First-principles data

Electron carriers in Cs₂CeCl₆ (P-3m1) was studied in HSE06 + spin-orbit coupling (remark: The electrons are so heavy that they may hop rather than move in bands, which the calculation assumes), where its (PF/τ)_max (300 K) equals 1.3 ×10¹⁰ W/(m K² s), its (PF/τ)_max (600 K) equals 0.71 ×10¹⁰ W/(m K² s) and its (PF/τ)_max (900 K) equals 0.50 ×10¹⁰ W/(m K² s).
Within r2SCAN + spin-orbit coupling, holes in the valence band of Nb₂Ru₃Si₂ (R3m) (remark: The undoped crystal's own electrons and holes change the coefficient by 10 μV/K or more up to 10¹⁸ per cm³ at 300 K, up to 10²⁰ at 600 K and up to 10²⁰ at 900 K, and the second set's often at heavier doping and lower temperature too. Those values, of which some even have their sign reversed, hang on the gap, and on giving electrons and holes the same relaxation time. HSE06 gives these bands a gap of 0.65 eV) is found to have a (PF/τ)_max (300 K) of 26 ×10¹⁰ W/(m K² s), a (PF/τ)_max (600 K) of 67 ×10¹⁰ W/(m K² s) and a (PF/τ)_max (900 K) of 95 ×10¹⁰ W/(m K² s).
Electrons in V2Mo2O11 (R-3m) was studied in r2SCAN + spin-orbit coupling (remark: The undoped crystal's own electrons and holes change the coefficient by 10 μV/K or more up to 10¹⁹ per cm³ at 900 K, and the second set's often at heavier doping and lower temperature too. Those values hang on the gap, and on giving electrons and holes the same relaxation time. r2SCAN usually makes a gap too narrow. HSE06 gives these bands a gap of 1.74 eV), where its (PF/τ)_max (300 K) equals 13 ×10¹⁰ W/(m K² s), its (PF/τ)_max (600 K) equals 38 ×10¹⁰ W/(m K² s) and its (PF/τ)_max (900 K) equals 55 ×10¹⁰ W/(m K² s).
Within HSE06 + spin-orbit coupling, electron carriers in BiCdSe₂I (C2/m) is found to have a (PF/τ)_max (300 K) of 10 ×10¹⁰ W/(m K² s), a (PF/τ)_max (600 K) of 18 ×10¹⁰ W/(m K² s) and a (PF/τ)_max (900 K) of 21 ×10¹⁰ W/(m K² s).
Within r2SCAN + spin-orbit coupling, electron carriers in Ba₂CaBi₂ (Cmc2₁) (remark: The undoped crystal's own electrons and holes change the coefficient by 10 μV/K or more up to 10¹⁸ per cm³ at 900 K, and the second set's often at heavier doping and lower temperature too. Those values hang on the gap, and on giving electrons and holes the same relaxation time. r2SCAN usually makes a gap too narrow) is found to have a maximum power factor divided by relaxation time at 300 K with a Seebeck coefficient magnitude of at least 100 μV/K of 3.0 ×10¹⁰ W/(m K² s) and a maximum power factor divided by relaxation time at 600 K with a Seebeck coefficient magnitude of at least 100 μV/K of 9.4 ×10¹⁰ W/(m K² s).
Within r2SCAN + spin-orbit coupling, electron carriers in Ca₄ZnO₅ (I4) is found to have a (PF/τ)_max (300 K) of 2.7 ×10¹⁰ W/(m K² s), a (PF/τ)_max (600 K) of 7.3 ×10¹⁰ W/(m K² s) and a (PF/τ)_max (900 K) of 13 ×10¹⁰ W/(m K² s).
Electron carriers in rocksalt SrO (Fm-3m) was studied in HSE06 + spin-orbit coupling, where its (PF/τ)_max (300 K) equals 11 ×10¹⁰ W/(m K² s), its (PF/τ)_max (600 K) equals 30 ×10¹⁰ W/(m K² s) and its (PF/τ)_max (900 K) equals 54 ×10¹⁰ W/(m K² s).
Within r2SCAN + spin-orbit coupling, electron carriers in K₃AuSe₂ (R-3c) is found to have a (PF/τ)_max (300 K) of 4.0 ×10¹⁰ W/(m K² s), a (PF/τ)_max (600 K) of 11 ×10¹⁰ W/(m K² s) and a (PF/τ)_max (900 K) of 18 ×10¹⁰ W/(m K² s).
Electrons in MgZnTe2 (R3m) was studied in HSE06 + spin-orbit coupling, where its maximum power factor divided by relaxation time at 900 K with a Seebeck coefficient magnitude of at least 100 μV/K equals 8.8 ×10¹⁰ W/(m K² s).
Within r2SCAN + spin-orbit coupling, electron carriers in Al₂GeO₄ (Ama2) is found to have a maximum power factor divided by relaxation time at 300 K with a Seebeck coefficient magnitude of at least 100 μV/K of 13 ×10¹⁰ W/(m K² s).
Electron carriers in CuInTeS (I2₁2₁2₁) was studied in r2SCAN + spin-orbit coupling (remark: The undoped crystal's own electrons and holes change the coefficient by 10 μV/K or more up to 10¹⁸ per cm³ at 600 K and up to 10¹⁹ at 900 K, and the second set's often at heavier doping and lower temperature too. Those values hang on the gap, and on giving electrons and holes the same relaxation time. r2SCAN usually makes a gap too narrow. HSE06 gives these bands a gap of 0.71 eV), where its maximum power factor divided by relaxation time at 300 K with a Seebeck coefficient magnitude of at least 100 μV/K equals 0.80 ×10¹⁰ W/(m K² s) and its maximum power factor divided by relaxation time at 600 K with a Seebeck coefficient magnitude of at least 100 μV/K equals 2.6 ×10¹⁰ W/(m K² s).
Electrons in Bi2(SO4)3 (C2/c) was studied in HSE06 + spin-orbit coupling (remark: The electrons are so heavy that they may hop rather than move in bands, which the calculation assumes), where its (PF/τ)_max (300 K) equals 5.6 ×10¹⁰ W/(m K² s), its (PF/τ)_max (600 K) equals 8.6 ×10¹⁰ W/(m K² s) and its (PF/τ)_max (900 K) equals 10 ×10¹⁰ W/(m K² s).
Holes in ZrGeTe3Se (Cmc21) was studied in r2SCAN + spin-orbit coupling (remark: The undoped crystal's own electrons and holes change the coefficient by 10 μV/K or more up to 10¹⁸ per cm³ at 600 K and up to 10¹⁹ at 900 K, and the second set's often at heavier doping and lower temperature too. Those values hang on the gap, and on giving electrons and holes the same relaxation time. r2SCAN usually makes a gap too narrow. HSE06 gives these bands a gap of 0.84 eV), where its maximum power factor divided by relaxation time at 300 K with a Seebeck coefficient magnitude of at least 100 μV/K equals 2.8 ×10¹⁰ W/(m K² s).
Electrons in SrCa3Ti4O12 (Pm) was studied in r2SCAN + spin-orbit coupling, where its (PF/τ)_max (300 K) equals 23 ×10¹⁰ W/(m K² s), its (PF/τ)_max (600 K) equals 60 ×10¹⁰ W/(m K² s) and its (PF/τ)_max (900 K) equals 92 ×10¹⁰ W/(m K² s).
Holes in Ba2ZnTeO6 (R-3m) was studied in r2SCAN + spin-orbit coupling, where its (PF/τ)_max (300 K) equals 21 ×10¹⁰ W/(m K² s), its (PF/τ)_max (600 K) equals 25 ×10¹⁰ W/(m K² s) and its (PF/τ)_max (900 K) equals 26 ×10¹⁰ W/(m K² s).
Electrons in BaNbO3 (P63/mmc) was studied in HSE06 + spin-orbit coupling, where its (PF/τ)_max (300 K) equals 8.3 ×10¹⁰ W/(m K² s), its (PF/τ)_max (600 K) equals 22 ×10¹⁰ W/(m K² s) and its (PF/τ)_max (900 K) equals 39 ×10¹⁰ W/(m K² s).